Computed values

Sc6Au5 in Immm | r²SCAN | energy above hull (E_hull) 71 meV atom⁻¹ | cohesive energy (E_coh) 4.50 eV per atom | electronic DOS g(E_F) 0.74 per eV per atom | γ_band 19.0 mJ/(mol K²) | calculated density 9.21 g/cc | E_form (SOC) -0.790 eV per atom
GdPdPtIn in P6_3mc | r²SCAN | energy above hull (E_hull) 0.0 meV atom⁻¹ | cohesive energy (E_coh) 5.00 eV per atom | electronic DOS g(E_F) 0.52 per eV per atom | γ_band 4.92 mJ/(mol K²) | calculated density 11.62 g/cc | E_form (SOC) -0.937 eV per atom
Ti6P2N in C2/m | r²SCAN | energy above hull (E_hull) 23 meV atom⁻¹ | cohesive energy (E_coh) 5.66 eV per atom | electronic DOS g(E_F) 0.69 per eV per atom | γ_band 14.58 mJ/(mol K²) | calculated density 4.85 g/cc
Ti2PdCu in P4/mmm | r²SCAN | energy above hull (E_hull) 72 meV atom⁻¹ | cohesive energy (E_coh) 4.65 eV per atom | electronic DOS g(E_F) 0.78 per eV per atom | γ_band 7.36 mJ/(mol K²) | calculated density 7.46 g/cc
TmOs2Si2 in I4/mmm | r²SCAN (remark: 4f levels left out) | energy above hull (E_hull) 0.0 meV atom⁻¹ | electronic DOS g(E_F) 0.53 per eV per atom | γ_band 6.20 mJ/(mol K²) | calculated density 12.29 g/cc | E_form (SOC) -0.782 eV per atom
Ti3MoGa in Cmcm | r²SCAN | energy above hull (E_hull) 41 meV atom⁻¹ | cohesive energy (E_coh) 4.80 eV per atom | electronic DOS g(E_F) 0.91 per eV per atom | γ_band 10.70 mJ/(mol K²) | calculated density 6.46 g/cc
PdNi2InSb in P3m1 | PBEsol+DMFT | Sommerfeld coefficient γ 8.025 mJ/(mol K²)
Co3Pt5 in P4/mmm | r²SCAN | energy above hull (E_hull) 1 meV atom⁻¹ | cohesive energy (E_coh) 5.47 eV per atom | electronic DOS g(E_F) 0.68 per eV per atom | γ_band 12.72 mJ/(mol K²) | calculated density 17.26 g/cc | E_form (SOC) -0.132 eV per atom
HfTi2NiRh2Al3 in Amm2 | r²SCAN | energy above hull (E_hull) 47 meV atom⁻¹ | cohesive energy (E_coh) 5.45 eV per atom | electronic DOS g(E_F) 0.21 per eV per atom | γ_band 4.59 mJ/(mol K²) | calculated density 7.51 g/cc | E_form (SOC) -0.776 eV per atom
Y3PtGa5 in P-62m | r²SCAN | energy above hull (E_hull) 13 meV atom⁻¹ | cohesive energy (E_coh) 4.49 eV per atom | electronic DOS g(E_F) 0.23 per eV per atom | γ_band 4.95 mJ/(mol K²) | calculated density 7.58 g/cc | E_form (SOC) -0.901 eV per atom
Ca2AgAl3 in P6_3/mmc | r²SCAN | energy above hull (E_hull) 0.0 meV atom⁻¹ | cohesive energy (E_coh) 3.34 eV per atom | electronic DOS g(E_F) 0.29 per eV per atom | γ_band 4.08 mJ/(mol K²) | calculated density 3.54 g/cc
non-crystalline (Al₂O₃)₀.₃₀₇(SiO₂)₀.₂₇₅(HfO₂)₀.₂₄₈(TiO₂)₀.₁₇ | r2SCAN+rVV10 (remark: a learned potential made the glass) | vibrational entropy at 300 K 1.84 k_B per atom | zero-point vibrational energy (ZPVE) 87.4 meV atom⁻¹
CaNiAs2 in I-4m2 | r²SCAN | energy above hull (E_hull) 56 meV atom⁻¹ | cohesive energy (E_coh) 3.87 eV per atom | electronic DOS g(E_F) 0.50 per eV per atom | γ_band 4.68 mJ/(mol K²) | calculated density 5.34 g/cc
Ti3AlB in Pm-3m | PBEsol+DMFT | Sommerfeld coefficient γ 8.295 mJ/(mol K²)
Ta4CrMn3 in P4/mmm | r²SCAN | energy above hull (E_hull) 20 meV atom⁻¹ | cohesive energy (E_coh) 5.70 eV per atom | electronic DOS g(E_F) 0.32 per eV per atom | γ_band 6.00 mJ/(mol K²) | calculated density 13.66 g/cc | E_form (SOC) -0.092 eV per atom
Nb6Mo5Co in Immm | r²SCAN | energy above hull (E_hull) 28 meV atom⁻¹ | cohesive energy (E_coh) 6.06 eV per atom | electronic DOS g(E_F) 0.61 per eV per atom | γ_band 17.3 mJ/(mol K²) | calculated density 9.27 g/cc
NaCu(SO4)F in C2/c | r²SCAN | S_vib(50 K) 18.4 J/(mol K) | S_vib(100 K) 53.6 J/(mol K) | S_vib(200 K) 118.4 J/(mol K) | S_vib(298 K) 170.4 J/(mol K) | S_vib(600 K) 282.4 J/(mol K) | S_vib(1000 K) 376.8 J/(mol K)
MgHgSn2As4 in I-4 | r2SCAN+rVV10 | heat capacity at 50 K and constant volume 73.6 J/(mol K) | heat capacity at 100 K and constant volume 132.0 J/(mol K) | heat capacity at 200 K and constant volume 176.0 J/(mol K) | heat capacity at 298 K and constant volume 188.0 J/(mol K) | heat capacity at 600 K and constant volume 196.8 J/(mol K) | heat capacity at 1000 K and constant volume 198.4 J/(mol K)
NiPt2Cu in I4/mmm | r²SCAN | energy above hull (E_hull) 2 meV atom⁻¹ | cohesive energy (E_coh) 5.13 eV per atom | electronic DOS g(E_F) 0.61 per eV per atom | γ_band 5.80 mJ/(mol K²) | calculated density 15.99 g/cc | E_form (SOC) -0.143 eV per atom
NiPtAu8 in P4/m | PBEsol+DMFT | Sommerfeld coefficient γ 19.32 mJ/(mol K²)
WTi2S2Se4 in Cm | PBEsol+DMFT | Sommerfeld coefficient γ 7.371 mJ/(mol K²)
2H-NbS2 in P6_3/mmc | r2SCAN+rVV10 | S_vib(50 K) 4.8 J/(mol K) | S_vib(100 K) 18.0 J/(mol K) | S_vib(200 K) 48.3 J/(mol K) | S_vib(298 K) 72.9 J/(mol K) | S_vib(600 K) 121.5 J/(mol K) | S_vib(1000 K) 159.0 J/(mol K) [observed: NbS2 (phase not stated): standard entropy = 71 J/(mol K) (298.15 K)]
Hf2VCo3 in R-3m | r²SCAN | energy above hull (E_hull) 65 meV atom⁻¹ | cohesive energy (E_coh) 5.52 eV per atom | electronic DOS g(E_F) 0.85 per eV per atom | γ_band 12.06 mJ/(mol K²) | calculated density 11.72 g/cc | E_form (SOC) -0.268 eV per atom
Hf3RhO in Cmcm | first-order quasi-harmonic phonons in HSE06 (with r2SCAN's k-mesh correction) | coefficient of linear thermal expansion α_L at 300 K, averaged over directions (HSE06 hybrid functional) 10.5 ppm/K | HSE06 Grüneisen parameter γ at 300 K 2.31 | HSE06-calculated thermal pressure slope α_V·K_T at 300 K 5.53 MPa/K | HSE06 bulk modulus (Reuss average) at 300 K 170.9 GPa | isobaric molar heat capacity at 300 K using the HSE06 hybrid functional 120.5 J/(mol K) | HSE06 volume at 300 K including vibrational effects 16.46 Å^3/atom
costibite CoSbS in Pmn2_1 | PBEsol+DMFT | Sommerfeld coefficient γ 0.561 mJ/(mol K²)
Ag6GaSn in P4/mmm | r²SCAN | energy above hull (E_hull) 47 meV atom⁻¹ | cohesive energy (E_coh) 2.88 eV per atom | electronic DOS g(E_F) 0.31 per eV per atom | γ_band 5.76 mJ/(mol K²) | calculated density 9.69 g/cc | E_form (SOC) 0.039 eV per atom
BaFe2Ga9 in P6/mmm | r²SCAN | energy above hull (E_hull) 48 meV atom⁻¹ | cohesive energy (E_coh) 3.30 eV per atom | electronic DOS g(E_F) 0.19 per eV per atom | γ_band 5.4 mJ/(mol K²) | calculated density 6.83 g/cc
SrPdAuAl2 in P4/nmm | r²SCAN | energy above hull (E_hull) 24 meV atom⁻¹ | cohesive energy (E_coh) 4.06 eV per atom | electronic DOS g(E_F) 0.41 per eV per atom | γ_band 4.80 mJ/(mol K²) | calculated density 7.17 g/cc | E_form (SOC) -0.773 eV per atom
WRu5 in P-62m | PBEsol+DMFT | Sommerfeld coefficient γ 11.964 mJ/(mol K²)
HfCoSi in Cmcm | r²SCAN | energy above hull (E_hull) 46 meV atom⁻¹ | cohesive energy (E_coh) 6.01 eV per atom | electronic DOS g(E_F) 0.38 per eV per atom | γ_band 2.64 mJ/(mol K²) | calculated density 10.34 g/cc | E_form (SOC) -0.759 eV per atom
Sr3Cu2Zn2Bi4 in P-3m1 | r2SCAN+rVV10 | energy above hull (E_hull) 82 meV atom⁻¹ | cohesive energy (E_coh) 3.05 eV per atom | electronic DOS g(E_F) 0.02 per eV per atom | γ_band 0.6 mJ/(mol K²) | calculated density 7.36 g/cc | E_form (SOC) -0.511 eV per atom
YFeB in P4/nmm | PBEsol+DMFT | Sommerfeld coefficient γ 12.309 mJ/(mol K²)